First-principles data

We ran r²SCAN on HfZr2N4 in No. 63 and found that its compression modulus is 238 GPa.

When PHSF2 in P21/c is calculated with r2SCAN+rVV10, the compression modulus is 10 GPa.

When Ti2InSb3 in No. 115 is calculated with r²SCAN, the compression modulus is 87 GPa.

When CuZnF5 in No. 15 is calculated with r²SCAN, the compression modulus is 85 GPa.

When Rb3SeO4F in I4/mcm is calculated with SevenNet-0 (machine-learned potential), the compression modulus is 24 GPa.

We ran r²SCAN on Ca3Pt2Al3 in No. 63 and found that its compression modulus is 61 GPa.

We ran r2SCAN+U on Sr2Fe3Sb(PO4)6 in No. 146 and found that its compression modulus is 58 GPa.

When V2CoNi in No. 123 is calculated with r²SCAN, the compression modulus is 213 GPa.

When Ba6Sc2W3O18 in R-3m is calculated with r²SCAN, the compression modulus is 126 GPa.

We ran PBEsol on Ni3Te4 in No. 166 and found that its compression modulus is 80 GPa.

When Ba3Ag4Ge2 in No. 12 is calculated with r²SCAN, the compression modulus is 42 GPa.

When Mo2VSi6 in No. 21 is calculated with PET-OMat-S (machine-learned potential), the compression modulus is 192 GPa.

We ran PBEsol on Ag2CuAsS4 in No. 82 and found that its compression modulus is 72 GPa.

We ran r²SCAN on NbV4Mn5 in No. 123 and found that its compression modulus is 104 GPa.

When Y3Pt7Au2 in No. 166 is calculated with r²SCAN, the compression modulus is 175 GPa.

When Cu5AgZn6 in No. 65 is calculated with r²SCAN, the compression modulus is 128 GPa.